Simulation summary

Within GGA-PBEsol, Ca5LaN4 (space group C2/m) is found to have a conventional cell volume of 399.4 Å³ and a number of formula units Z of 2.
V₃Te₂Br₄ (space group P-3m1) was studied in r2SCAN+rVV10, where its conventional cell volume (Z = 2) equals 459.5 Å³.
ZnMg₂HgTe₄ (space group Pmm2) was studied in GGA-PBEsol, where its conventional cell volume equals 257.0 Å³, its number of formula units Z equals 1 and its volume per atom equals 32.13 Å³.
Within revPBE, C15 Pt₂Gd is found to have a conventional cell volume (24 atoms) of 468.5 Å³.
In2AlGaSe4 (space group C2) was studied in AM05 (remark: doubtful: it relaxed to a cell whose proportions differ from the given one's by over 8%), where its conventional cell volume equals 512.3 Å³ and its number of formula units Z equals 2.
Within HSE, BeHg₂Te₃ (space group I4/mmm) is found to have a conventional cell volume of 305.3 Å³, a number of formula units Z of 2 and a volume per atom of 25.44 Å³.
Ga₃Pd₂Gd (space group P6/mmm) was studied in r²SCAN, where its conventional cell volume equals 104.8 Å³ and its number of atoms in the cell equals 6.
TiGeSi (space group F222) was studied in GGA-PBE, where its conventional cell volume equals 363.6 Å³ and its number of formula units Z equals 8.
Within GGA-PBEsol, Co₃SnGe₂ (space group P6/mmm) is found to have a conventional cell volume of 84.97 Å³ and a number of formula units Z of 1.
AlInPAs (space group Cc) was studied in GGA-PBEsol, where its conventional cell volume equals 383.6 Å³ and its number of formula units Z equals 4.
Within revPBE+D3, holmium orthovanadate (space group I4₁/amd) is found to have a conventional cell volume (Z = 4) of 318.0 Å³.
Within SevenNet-l3i5 (machine-learned potential), alpha-MnTe (space group P63/mmc) (remark: doubtful: it relaxed to a cell whose proportions differ from the given one's by over 8%) is found to have a conventional cell volume (Z = 2) of 91.30 Å³.
Within r²SCAN, AlRh₅Nb₂ (space group Pbam) is found to have a conventional cell volume (Z = 2) of 233.1 Å³ and a volume per atom of 14.57 Å³.
Within MS-PBEl, CaSb (space group P6₃/mmc) is found to have a conventional cell volume of 134.6 Å³ and a number of atoms in the cell of 4.
RhPS (space group Pca2₁) was studied in r²SCAN, where its conventional cell volume equals 181.9 Å³ and its number of atoms in the cell equals 12.
Sb17S27 (space group P1) was studied in r2SCAN+rVV10, where its conventional cell volume equals 1089 Å³, its number of formula units Z equals 1 and its volume per atom equals 24.74 Å³.
LiAu2 (space group P-3m1) was studied in GGA-PBEsol, where its conventional cell volume (Z = 1) equals 47.21 Å³ and its volume per atom equals 15.74 Å³.
Within r²SCAN, Ga₂Rh₃La (space group P6/mmm) is found to have a conventional cell volume (6 atoms) of 104.9 Å³.
Pb₃CuZr₅ (space group P6₃/mcm) was studied in r2SCAN+rVV10, where its conventional cell volume equals 388.6 Å³ and its number of atoms in the cell equals 18.
ordered Hf₀.₅Ti₀.₅O₂ (space group Pm) was studied in GGA-PBEsol, where its conventional cell volume equals 61.02 Å³, its number of atoms in the cell equals 6 and its volume per atom equals 10.17 Å³.
VNbRh6 (space group P4/mmm) was studied in r2SCAN+SOC, where its conventional cell volume equals 111.7 Å³ and its number of formula units Z equals 1.
Within GGA-PBE, CaLiCl₃ (space group Cmc2₁) is found to have a conventional cell volume (20 atoms) of 520.4 Å³.
Within LDA, SnPbTe₂ (space group R-3m) is found to have a conventional cell volume (hexagonal axes) of 373.7 Å³ and a number of atoms in the cell of 12.
GaAlIn₂O₆ (space group R3) was studied in MACE-MPA-0 (machine-learned potential), where its conventional cell volume (hexagonal axes) equals 329.8 Å³ and its number of formula units Z equals 3.
VMoN2 (space group Imm2) was studied in GGA-PBEsol, where its conventional cell volume equals 73.16 Å³ and its number of formula units Z equals 2.
Ta4Cr2C3As3 (space group C2/c) was studied in r²SCAN, where its conventional cell volume equals 650.9 Å³ and its number of formula units Z equals 4.
Within MACE-MPA-0 (machine-learned potential), Cu₇CdO₈ (space group P3m1) is found to have a conventional cell volume of 194.3 Å³, a number of formula units Z of 1 and a volume per atom of 12.14 Å³.
Within revPBE, AlHf₆SiC₄ (space group P-6m2) is found to have a conventional cell volume (Z = 1) of 183.3 Å³.
Within GGA-PBEsol, Pt2Ti3Al5 (space group P4/mmm) is found to have a conventional cell volume of 152.0 Å³ and a number of formula units Z of 1.
Within SCAN+rVV10, ordered Mg₀.₂₅Hg₀.₅Zn₀.₂₅Se (space group R3m) is found to have a conventional cell volume (hexagonal axes, 24 atoms) of 632.8 Å³ and a volume per atom of 26.37 Å³.
SnMnMgS₄ (space group Imma) was studied in r²SCAN, where its conventional cell volume (28 atoms) equals 602.6 Å³ and its volume per atom equals 21.52 Å³.
Sn₂SSe₃ (space group P3m1) was studied in rev-vdW-DF2, where its conventional cell volume equals 155.8 Å³ and its number of formula units Z equals 1.